First-principles data

[r²SCAN with HSE06 band edges] Cu2In2Se3S in C2, F on S's site, in the growth that favours it most: defect formation energy with EF halfway between the VBM and CBM = 1.00 eV
[r²SCAN+U] UCs3F6 in C2/m, no. 12: E_hull = 19 meV per atom, mass density = 4.89 g/cm³
[GW (G₀W₀@r²SCAN)] CdLi2I4 in C2/m, no. 12: theoretical minimum direct band gap = 4.128 eV
[r²SCAN+rVV10] PuSm3Cs3S8 in R-3m, no. 166: magnitude of the Pu spin magnetic moment with spin-orbit coupling, excluding 4f moments = 3.85 μ_B, total spin magnetization (SOC included, 4f moments excluded) = 3.85 μB per formula unit
[r2SCAN meta-GGA] Mo3Ag2OSe6 in P-62m, no. 189: 4p orbital population per Se atom (occupied states) = 4.1, occupied Se 4p band center relative to the Fermi level = -4.68 eV
[r2SCAN meta-GGA] TlPrMo2O8 in P4/nnc: electron effective mass for density of states calculations = 2.2 m_0, conduction band effective density of states Nc at room temperature = 8.1e+19 cm⁻³, energy of the next conduction band above the lowest one = 0.00 eV, effective mass of a hole (m*h) = 2.4 m_0, m*_DOS,h = 4.7 m_0, effective DOS Nv (T = 300 K) = 2.5e+20 cm⁻³
[r2SCAN meta-GGA] Sr2ScTaS6 in P21/c: band-gap shift per unit pressure = -13.7 meV/GPa, theoretical band gap volume deformation potential = 1.04 eV, theoretical volume deformation potential of the minimum direct band gap = 0.91 eV, bulk modulus = 75.3 GPa
[r²SCAN+rVV10] C14H10Cl2Cu2N4 in P21/c: in-plane electron effective mass = 2.0 m_0, electron effective mass for density of states calculations = 3.4 m_0, conduction band effective density of states Nc at room temperature = 1.6e+20 cm⁻³, energy of the next conduction band above the lowest one = 0.00 eV, effective mass of a hole (m*h) = 38 m_0, hole eff. mass (in-plane) = 29 m_0
[r²SCAN+rVV10] IrO2 (110)–1L-WSSe (Se side down) interface: unrelaxed work of separation W_sep = 0.627 J/m², interfacial spacing = 2.168 Å, WF of the contact = 6.057 eV, vacuum-level shift ΔE_vac upon sheet adsorption = -0.191 eV
[r2SCAN meta-GGA] AuCuGe in P4/nmm, no. 129: imaginary dielectric function ε2 (interband only) at 0.5 eV = 73, imaginary dielectric function ε2 (interband only) at 0.75 eV = 28, imaginary dielectric function ε2 (interband only) at 1 eV = 18, imaginary dielectric function ε2 (interband only) at 1.25 eV = 31, imaginary dielectric function ε2 (interband only) at 1.5 eV = 29, imaginary dielectric function ε2 (interband only) at 2 eV = 25
[HSE06 hybrid DFT] Hf2Sb2S7 in Imm2: theoretical band gap = 1.74 eV
[r2SCAN meta-GGA] marcasite-type RuN2, (010) surface plane, terminated by N over Ru: isotropic surface stress f (tensile positive) = -4.1 N/m
[r2SCAN meta-GGA] benitoite-type TiBaGe3O9 (remark: signs depend on the cell's orientation): r22^ion = -1.30 pm/V
[r²SCAN+rVV10] Pm-3m Pd3Sn(111) on Ibam SiSe2(100): d_min (film–substrate) = 2.46 Å, interface dipole barrier = 0.654 eV
[r2SCAN meta-GGA] Ni3Co4 in Immm, no. 71, (001) surface plane, terminated by a half-occupied layer of Ni over Co, Ni, Co and Co: surface energy σ = 2.66 J/m²
[r²SCAN-L] α-Ti in P63/mmc: D(E) averaged from about 0.2 eV below to about 0.2 eV above EF = 1.050 states/eV per atom, average Fermi velocity = 2.703 10⁵ m/s
[r²SCAN+rVV10] ordered Ba0.5Sr0.5Te2 in P4/nbm, no. 125: E_hull = 14 meV per atom, cohesive energy (E_coh) = 3.75 eV atom⁻¹, mass density = 5.58 g/cm³, heat of formation with spin-orbit effects included = -1.382 eV atom⁻¹
[r²SCAN with HSE06 band edges] SnTiCa2Si2O10 in P-1, no. 2, Al substitutional on Si: no. of unpaired electrons for defect charge +2 = 1, no. of unpaired electrons for defect charge +1 = 0.00, no. of unpaired electrons for defect charge 0 = 1, no. of unpaired electrons for defect charge -1 = 0.00
[PET-OMat-S (machine-learned potential)] SnBaTe in P-6m2, no. 187: formation energy per atom = -0.74 eV atom⁻¹
[r2SCAN meta-GGA] AlFePt2 in I4/mmm, no. 139: net magnetic moment μ = 0.85 μB per atom
[r2SCAN meta-GGA] Pt2Pd6Ni in C2/m, no. 12: electronic DOS at the Fermi energy = 1.07 per eV per atom
[r2SCAN meta-GGA] Al2TlIn2Sb5 in Imm2, no. 44 (remark: doubtful: the gap is so narrow that the bands may be inverted): electron effective mass = 0.02 m_0
[r²SCAN+rVV10] monoclinic V2O5 (001)/orthorhombic CaSO4 (100) junction: separation work = 0.35 J/m², d_min (film–substrate) = 2.58 Å, interface dipole barrier = -0.54 eV
[r²SCAN+U] FeCa2TeO6 in P-1, no. 2: net magnetic moment μ = 0.00 μB per atom
[r²SCAN+SOC] GaS in R-3m, no. 166, conduction-band electrons: (PF/τ)_max (300 K) = 18 ×10¹⁰ W/(m K² s), (PF/τ)_max (600 K) = 54 ×10¹⁰ W/(m K² s), (PF/τ)_max (900 K) = 89 ×10¹⁰ W/(m K² s)
[HSE06+SOC] GaN/In0.1875Al0.5Ga0.3125N heterojunction, (0001) orientation, at the in-plane lattice constant of GaN (remark: this method failed a lab check: barrier for holes): valence band step from In0.1875Al0.5Ga0.3125N to GaN = 0.126 eV
[r2SCAN meta-GGA] MgCO3 in P321, at 600 K: lattice contribution to the thermal conductivity = 4.8 W/(m·K), lattice thermal conductivity without isotope scattering = 4.8 W/(m·K), lattice thermal conductivity including grain-boundary scattering (100 nm grains) = 4.3 W/(m·K), lattice thermal diffusivity αL = 1.3 mm²/s, volumetric heat capacity at constant volume = 3.59 MJ/(m³ K), anharmonic phonon line width in % of frequency (heat-capacity-weighted average) = 3.1
[r²SCAN+SOC] Ti2CrCu in P4/mmm: total spin magnetisation (μ₀M_spin) = 0.18 T
[DFT (PBEsol)] URuSn in P-62m: D(E) averaged from about 0.4 eV below to about 0.4 eV above EF = 1.847 states/eV per atom, spin polarisation near the Fermi level = 61.61 %, max. atomic spin moment ms = 1.363 μ_B
[r²SCAN+rVV10] Cs2H2Cl3F in Fmm2, no. 42: E_hull = 23 meV per atom, cohesive energy (E_coh) = 3.14 eV atom⁻¹, mass density = 3.03 g/cm³
[DFT (PBEsol)] Pt3Co13 in P-6m2, no. 187: largest atomic magnetic moment = 1.75 μ_B, saturation magnetization = 1.46 T, spin polarization ratio at the Fermi energy (absolute value) = 67 %, min(E_non-FM) − EFM = 207 meV per magnetic atom
[r2SCAN meta-GGA] Ga4Pd3Sr2Si in P-4m2, no. 115: dNN(Pd–Ga) = 2.55 Å, dNN(Ga–Si) = 2.58 Å, dNN(Sr–Ga) = 3.29 Å